Simulation summary

Within MACE-MPA-0 (machine-learned potential), CuPt-type In0.5Ga0.5P is found to have a unit-cell volume (hexagonal axes) of 281.0 Å³ and a number of atoms in the cell of 12.
Hg2Mo2O7 (space group P-1, no. 2) was studied in DFT-r2SCAN, where its unit-cell volume equals 332.4 Å³ and its number of atoms in the cell equals 22.
Pt4GaSi (space group P4/mmm, no. 123) was studied in DFT-r2SCAN, where its unit-cell volume (6 atoms) equals 94.98 Å³ and its volume per atom equals 15.83 Å³.
Rb2AuNiF6 (space group Fm-3m, no. 225) was studied in DFT-PBEsol, where its unit-cell volume equals 602.7 Å³ and its number of formula units Z equals 4.
CuGaMoO5 (space group Pca21, no. 29) was studied in DFT-r2SCAN, where its unit-cell volume (Z = 4) equals 358.1 Å³.
NaSrP (space group P-62m, no. 189) was studied in DFT-r2SCAN, where its unit-cell volume (Z = 3) equals 227.5 Å³.
ScNiP (space group Pnma) was studied in DFT-PBE, where its unit-cell volume (Z = 4) equals 168.2 Å³.
Within DFT-PBEsol, In2SbAs (space group P-4m2, no. 115) is found to have a unit-cell volume of 250.6 Å³ and a number of formula units Z of 2.
RbNaSiO3 (space group Cmce) was studied in DFT-r2SCAN, where its unit-cell volume equals 812.6 Å³, its number of formula units Z equals 8 and its volume per atom equals 16.93 Å³.
Hf2(CN2)N2 (space group P-3m1) was studied in DFT-PBE, where its unit-cell volume equals 87.64 Å³ and its number of formula units Z equals 1.
ZnInAl (space group P4mm, no. 99) was studied in DFT-PBE, where its unit-cell volume (Z = 1) equals 63.22 Å³.
C (space group Fd-3m) was studied in optB86b-vdW, where its unit-cell volume (8 atoms) equals 45.44 Å³.